Simulation summary

compound; space group; theory; colour CIELAB (L*); colour CIELAB (a*); colour CIELAB (b*); colour CIELAB (C*)
BaS4Zr2; Cmcm; r²SCAN; 59; 5; 6; 8